Computed values

With DFT (r2SCAN), we obtain for the (111) surface of LaHfPd6 in Fm-3m a surface energy γ of 1.51 J/m2. With r2SCAN+rVV10, we obtain for Cu5S4 in I-42m, no. 121 a minimum plasma frequency over polarization directions of 3.85 eV, an Ep,mid/Ep,max of the three principal plasma energies of 1, a flat-surface solar absorptance of 40 %, a visible light transmission (VLT) at 10 nm film thickness of 89 %, a plasmonic quality factor −ε1/ε2 at 633 nm of 1.83 and an optical reflectivity at a wavelength of 633 nm of 62 %. Calculations on Ca2MgNi2 in Immm, no. 71 with DFT (r2SCAN) yield a Ca 3d partial density of states at the Fermi level per eV per Ca atom of 0.31 and a Ni 3d partial density of states at the Fermi level per eV per Ni atom of 0.40. Calculations on a (111)-oriented cubic distrontium silicide surface with DFT (r2SCAN) yield a surface ionization potential of 2.45 eV. Calculations on P63mc GaN(11-20) on Pca21 HfO2(210) with r2SCAN+rVV10 with HSE06 band edges yield a valence band offset ΔEv (positive if lower in HfO2) of 1.75 eV and a conduction band offset ΔEc (positive if lower in HfO2) of -1.09 eV. In experiments on the interface of GaN with HfO2, the valence band offset is 0.3 eV (in size) and the conduction band offset is 0.9 eV (HfO2's edge is the higher, PEALD HfO2, XPS). With DFT (r2SCAN), we obtain for (NH4)3Al2(PO4)3 in C2/c, no. 15 a mass density of 2.33 g cm⁻³. Calculations on BSiPN4 in R3, no. 146 with HSE03 yield a theoretical energy band gap of 5.39 eV. With DFT (r2SCAN), we obtain for Tm5Ir2 in C2/c, no. 15 an avg. Bader charge (Tm) of 1.18 e and an avg. Bader charge (Ir) of -2.96 e. With DFT (r2SCAN), we obtain for MgAlO(PO4) in P21/c an avg. Bader charge (Mg) of 1.78 e, an avg. Bader charge (Al) of 2.59 e, an avg. Bader charge (P) of 3.92 e and an avg. Bader charge (O) of -1.66 e. Calculations on Ba2GaSe4 in P2_1/c, no. 14 with DFT (r2SCAN) yield a formation energy of -1.68 eV atom⁻¹. Calculations on FrTl2NbS4 in I-42m, no. 121 (uniaxial strain ε = +0.8% along [110]) with TASK yield a theoretical energy band gap of 3.37 eV. With hybrid DFT (HSE06), we obtain for the O vacancy (VO) in sapphire (alumina) (remark: further charges may be stable) a PL band width W(300 K) for hole capture by the 0 state of 0.86 eV.